We ran r2SCAN on SrAg2SiSe2S2 (C2) (remark: signs depend on the cell's orientation) and found that its EO coefficient r22 is 0.74 pm/V and its EO coefficient r52 is 0.40 pm/V. We ran r2SCAN on chalcopyrite CuBS2 (remark: signs depend on the cell's orientation) and found that its EO coefficient r41 is -0.76 pm/V and its EO coefficient r63 is -0.34 pm/V.